Q: What does r2SCAN+rVV10 give for triclinic C12H11BrN2O2 (#2)?
A: The mean Bader charge (C) is 0.33 e, the mean Bader charge (H) is 0.11 e, the mean Bader charge (O) is -1.19 e, the mean Bader charge (N) is -1.35 e and the mean Bader charge (Br) is -0.06 e.

Q: What does r2SCAN give for orthorhombic AgAuLaSr (#38)?
A: The mean Bader charge (Sr) is 1.32 e, the mean Bader charge (La) is 1.40 e, the mean Bader charge (Ag) is -1.17 e and the mean Bader charge (Au) is -1.54 e.

Task: estimate the r2SCAN+rVV10 result for La6Sn2GeTe3 (C2/m).
Answer: mean Bader charge (La) 1.55 e, mean Bader charge (Sn) -1.73 e, mean Bader charge (Ge) -1.88 e and mean Bader charge (Te) -1.32 e

Task: estimate the r2SCAN result for MgAl4 (Immm).
Answer: mean Bader charge (Mg) 1.50 e and mean Bader charge (Al) -0.37 e

Q: What does r2SCAN give for Y8Ru3Au2 (Cmmm)?
A: The mean Bader charge (Y) is 1.46 e, the mean Bader charge (Ru) is -2.31 e and the mean Bader charge (Au) is -2.38 e.

Task: estimate the r2SCAN result for triclinic As2CaO8Zn2 (#2).
Answer: mean Bader charge (Ca) 1.68 e, mean Bader charge (Zn) 1.38 e, mean Bader charge (As) 2.82 e and mean Bader charge (O) -1.26 e

Task: estimate the r2SCAN+rVV10 result for orthorhombic AuSnTe3Y (#63).
Answer: mean Bader charge (Y) 1.83 e, mean Bader charge (Au) -0.50 e, mean Bader charge (Sn) 0.80 e and mean Bader charge (Te) -0.71 e

Q: What does r2SCAN+rVV10 give for monoclinic I3PtSr3 (#11)?
A: The mean Bader charge (Sr) is 1.43 e, the mean Bader charge (Pt) is -1.90 e and the mean Bader charge (I) is -0.80 e.